Simulation summary

formula & symmetry & theory & result \\
\hline
Al$_5$Ni$_3$ & C2/c & DFT (r2SCAN) & volume of the unit cell (Z = 4) 412.8 Å³ \\
Ba2HfNbTe6 & P3 & DFT (r2SCAN) & cell volume V (60 atoms) 2084 Å³; volume per atom 34.74 Å³ \\
CdHgTe$_2$ & P3m1 & DFT (PBEsol) & unit cell volume 138.4 Å³; number of formula units Z 1 \\
Hf2PbC & P63/mmc & DFT (r2SCAN) & unit cell volume (Z = 2) 143.6 Å³ \\
AgCuIn$_2$S$_4$ & Fmm2 & DFT (PBEsol) & cell volume 711.2 Å³; number of atoms in the cell 32 \\
La$_2$N$_3$ & P-3m1 & DFT (LDA) & unit cell volume 80.89 Å³; number of formula units Z 1 \\
γ-NOTa & - & DFT (r2SCAN) & volume of the unit cell (Z = 8) 322.7 Å³ \\
TaV$_4$ & C2/m & DFT (PBE) & unit-cell volume (10 atoms) 145.8 Å³ \\
Mn$_3$O$_8$Pb$_2$ & C2/m & r2SCAN+U+rVV10 & unit cell volume (26 atoms) 337.7 Å³; volume per atom 12.99 Å³ \\
fcc palladium & - & DFT (r2SCAN) & conventional cell volume (4 atoms) 59.71 Å³; volume per atom 14.93 Å³ \\
CrKLaO$_6$Os & F-43m & DFT (r2SCAN) & unit-cell volume 471.6 Å³; number of formula units Z 4 \\
fluorite ceric oxide & - & r2SCAN+U & volume of the conventional unit cell (Z = 4) 160.8 Å³; volume per atom 13.40 Å³ \\
F$_5$InPd & P2$_1$ & DFT (r2SCAN) & conventional cell volume 394.2 Å³; number of formula units Z 4 \\
Hf$_7$N$_8$Zr & P-6m2 & DFT (PBEsol) & cell volume V 182.3 Å³; number of formula units Z 1 \\
zirconium monoboride & R-3m & r2SCAN+rVV10 & cell volume (hexagonal axes) 165.8 Å³; number of atoms in the cell 12; volume per atom 13.82 Å³ \\
AgNiW$_2$ & Pmmm & DFT (PBEsol) & unit-cell volume 57.89 Å³; number of atoms in the cell 4 \\